Crystal & Space group & Functional & Result \\
\hline
La4GeSbSe2 & P2/m & r2SCAN+rVV10 & unscreened free-carrier plasma energy ħω_p 3.15 eV; smallest eigenvalue of the unscreened plasma frequency tensor 3.09 eV; lowest plasmon energy 0.84 eV; width of the transparency window above the plasmon 0.00 eV; solar energy absorption of an opaque layer 66 %; luminous transmittance of a 10 nm thick film 49 % \\
Ca2Zn4AlGe3 & P-4m2 & r²SCAN & unscreened free-carrier plasma energy ħω_p 4.37 eV; smallest eigenvalue of the unscreened plasma frequency tensor 1.42 eV; lowest plasmon energy 13.99 eV; solar energy absorption of an opaque layer 46 %; luminous transmittance of a 10 nm thick film 19 %; energy width ΔE of the hyperbolic window 0.62 eV \\
Ba3Pd4In4 & I-43m & r²SCAN & unscreened free-carrier plasma energy ħω_p 2.78 eV; lowest plasmon energy 9.30 eV; plasmonic quality factor −ε_1/ε_2 at 633 nm 0.23; solar energy absorption of an opaque layer 41 %; luminous transmittance of a 10 nm thick film 37 %; average interband ε₂ between 800 and 2500 nm 37 \\
CaAg6Ge2 & P4/mmm & r²SCAN & unscreened free-carrier plasma energy ħω_p 5.47 eV; smallest eigenvalue of the unscreened plasma frequency tensor 5.35 eV; lowest plasmon energy 10.39 eV; plasmonic quality factor −ε_1/ε_2 at 633 nm 0.60; solar energy absorption of an opaque layer 34 %; luminous transmittance of a 10 nm thick film 29 % \\
Sr2Pt4In3Ge & P-4m2 & r²SCAN & unscreened free-carrier plasma energy ħω_p 4.27 eV; smallest eigenvalue of the unscreened plasma frequency tensor 2.80 eV; lowest plasmon energy 11.12 eV; plasmonic quality factor −ε_1/ε_2 at 633 nm 0.74; solar energy absorption of an opaque layer 34 %; luminous transmittance of a 10 nm thick film 36 % \\
CaLa2Ga3 & P4/mmm & r²SCAN & unscreened free-carrier plasma energy ħω_p 3.81 eV; smallest eigenvalue of the unscreened plasma frequency tensor 3.62 eV; lowest plasmon energy 11.29 eV; plasmonic quality factor −ε_1/ε_2 at 633 nm 0.24; solar energy absorption of an opaque layer 38 %; luminous transmittance of a 10 nm thick film 20 % \\
Ti2V3B6 & Cmmm & r²SCAN & unscreened free-carrier plasma energy ħω_p 3.14 eV; smallest eigenvalue of the unscreened plasma frequency tensor 2.38 eV; lowest plasmon energy 22.87 eV; solar energy absorption of an opaque layer 45 %; luminous transmittance of a 10 nm thick film 24 %; energy width ΔE of the hyperbolic window 0.00 eV \\
La5As4Se & Immm & r2SCAN+rVV10 & unscreened free-carrier plasma energy ħω_p 2.92 eV; smallest eigenvalue of the unscreened plasma frequency tensor 2.73 eV; lowest plasmon energy 0.94 eV; interband absorption onset energy 1.41 eV; width of the transparency window above the plasmon 0.47 eV; solar energy absorption of an opaque layer 67 % \\
Hf3Ni4P4 & Immm & r²SCAN & unscreened free-carrier plasma energy ħω_p 2.59 eV; smallest eigenvalue of the unscreened plasma frequency tensor 2.16 eV; lowest plasmon energy 20.52 eV; solar energy absorption of an opaque layer 48 %; luminous transmittance of a 10 nm thick film 27 %; energy width ΔE of the hyperbolic window 0.00 eV \\
Mg4In15Sn & P4/mmm & r²SCAN & unscreened free-carrier plasma energy ħω_p 7.08 eV; smallest eigenvalue of the unscreened plasma frequency tensor 6.56 eV; lowest plasmon energy 11.37 eV; plasmonic quality factor −ε_1/ε_2 at 633 nm 2.9; solar energy absorption of an opaque layer 10 %; luminous transmittance of a 10 nm thick film 14 % \\
Am2Ta2O7 & Fd-3m & r²SCAN & unscreened free-carrier plasma energy ħω_p 0.90 eV; solar energy absorption of an opaque layer 78 %; luminous transmittance of a 10 nm thick film 81 %; average interband ε₂ between 800 and 2500 nm 7.3 \\
SrCaPd4Ge2 & P-6m2 & r²SCAN & unscreened free-carrier plasma energy ħω_p 5.72 eV; smallest eigenvalue of the unscreened plasma frequency tensor 2.55 eV; lowest plasmon energy 12.06 eV; plasmonic quality factor −ε_1/ε_2 at 633 nm 0.81; solar energy absorption of an opaque layer 37 %; luminous transmittance of a 10 nm thick film 52 % \\
Y3MgIr2PdZn2 & Amm2 & r²SCAN & unscreened free-carrier plasma energy ħω_p 3.67 eV; smallest eigenvalue of the unscreened plasma frequency tensor 3.23 eV; lowest plasmon energy 13.20 eV; plasmonic quality factor −ε_1/ε_2 at 633 nm 0.33; solar energy absorption of an opaque layer 38 %; luminous transmittance of a 10 nm thick film 26 % \\
Sc3ZrGa12 & P4/mmm & r²SCAN & unscreened free-carrier plasma energy ħω_p 6.22 eV; smallest eigenvalue of the unscreened plasma frequency tensor 6.09 eV; lowest plasmon energy 14.74 eV; plasmonic quality factor −ε_1/ε_2 at 633 nm 0.15; solar energy absorption of an opaque layer 32 %; luminous transmittance of a 10 nm thick film 12 % \\
Sc5Ru3 & P4/mmm & r²SCAN & unscreened free-carrier plasma energy ħω_p 3.59 eV; smallest eigenvalue of the unscreened plasma frequency tensor 3.37 eV; lowest plasmon energy 12.52 eV; solar energy absorption of an opaque layer 46 %; luminous transmittance of a 10 nm thick film 32 %; energy width ΔE of the hyperbolic window 0.00 eV \\
BaInGa & P4/nmm & r²SCAN & unscreened free-carrier plasma energy ħω_p 2.75 eV; smallest eigenvalue of the unscreened plasma frequency tensor 0.96 eV; lowest plasmon energy 10.37 eV; plasmonic quality factor −ε_1/ε_2 at 633 nm 0.10; solar energy absorption of an opaque layer 42 %; luminous transmittance of a 10 nm thick film 17 % \\
La2AgAu & P21/m & r²SCAN & unscreened free-carrier plasma energy ħω_p 2.56 eV; smallest eigenvalue of the unscreened plasma frequency tensor 2.36 eV; lowest plasmon energy 10.97 eV; plasmonic quality factor −ε_1/ε_2 at 633 nm 0.61; solar energy absorption of an opaque layer 38 %; luminous transmittance of a 10 nm thick film 37 % \\
Ti4MoSe4 & I4/m & r²SCAN & unscreened free-carrier plasma energy ħω_p 2.43 eV; smallest eigenvalue of the unscreened plasma frequency tensor 2.33 eV; lowest plasmon energy 21.43 eV; solar energy absorption of an opaque layer 47 %; luminous transmittance of a 10 nm thick film 28 %; energy width ΔE of the hyperbolic window 0.00 eV \\
Cu5AgAl6 & P2/m & r²SCAN & unscreened free-carrier plasma energy ħω_p 5.93 eV; smallest eigenvalue of the unscreened plasma frequency tensor 5.63 eV; lowest plasmon energy 16.39 eV; plasmonic quality factor −ε_1/ε_2 at 633 nm 0.33; solar energy absorption of an opaque layer 28 %; luminous transmittance of a 10 nm thick film 10 % \\
Ag4Se2F & Cmcm & r²SCAN & unscreened free-carrier plasma energy ħω_p 3.01 eV; smallest eigenvalue of the unscreened plasma frequency tensor 0.62 eV; interband absorption onset energy 0.41 eV; solar energy absorption of an opaque layer 63 %; luminous transmittance of a 10 nm thick film 71 %; energy width ΔE of the hyperbolic window 0.93 eV \\
Sc4Mg3In & R-3m & r²SCAN & unscreened free-carrier plasma energy ħω_p 2.95 eV; lowest plasmon energy 12.20 eV; plasmonic quality factor −ε_1/ε_2 at 633 nm 0.21; solar energy absorption of an opaque layer 44 %; luminous transmittance of a 10 nm thick film 28 %; energy width ΔE of the hyperbolic window 0.00 eV \\
Y4Rh7Ge6 & Im-3m & r²SCAN & unscreened free-carrier plasma energy ħω_p 2.83 eV; lowest plasmon energy 16.55 eV; solar energy absorption of an opaque layer 47 %; luminous transmittance of a 10 nm thick film 20 %; average interband ε₂ between 800 and 2500 nm 25 \\
LaSc2Zn3 & P4/mmm & r²SCAN & unscreened free-carrier plasma energy ħω_p 3.41 eV; smallest eigenvalue of the unscreened plasma frequency tensor 2.38 eV; lowest plasmon energy 12.44 eV; solar energy absorption of an opaque layer 42 %; luminous transmittance of a 10 nm thick film 23 %; energy width ΔE of the hyperbolic window 0.00 eV \\
CaLaRu2Si2 & P4mm & r²SCAN & unscreened free-carrier plasma energy ħω_p 2.84 eV; lowest plasmon energy 15.35 eV; solar energy absorption of an opaque layer 52 %; luminous transmittance of a 10 nm thick film 27 %; energy width ΔE of the hyperbolic window 0.00 eV; average interband ε₂ between 800 and 2500 nm 18 \\